According to HSE06, RbCs<sub>2</sub>OCl (P4/mbm) has a median energy of the optical transitions of 11.44 eV.
According to evGW0@r2SCAN, cubic perovskite YAlO3 (Pm-3m) has a median energy of the optical transitions of 11.13 eV.
According to PBEsol, Zn3S2Se (P-4m2) has a median energy of the optical transitions of 5.777 eV.
According to PBEsol, ordered Cd<sub>0.75</sub>Hg<sub>0.25</sub>S (R3m) ((11-20) biaxial strain, ε<sub>∥</sub> = +3%, ε<sub>⊥</sub> = 0) has a median energy of the optical transitions of 3.862 eV and a mean in-plane stress, positive in tension of 3.627 GPa.